First-principles data

At the r2SCAN+rVV10 shifted to the HSE06 gap level, Tl2CeP2S7 (P21/c) shows an onset of direct absorption at 1 per μm of 3.18 eV, a theoretical onset above band gap of 0.05 eV, an onset of direct absorption at 10 per μm of 5.23 eV, a direct absorption at 589 nm of 0.00 per μm and an efficiency of an ideal solar cell 0.5 μm thick by direct absorption of 1.1 %.